BaAgAs (space group P6$_{3}$/mmc), $\mathrm{v_{Ag}}$ defect / hybrid DFT (HSE06) / transition level ε(0/−) measured from the VBM: 0.00 eV / transition level ε(0/−) measured down from the CBM: 0.69 eV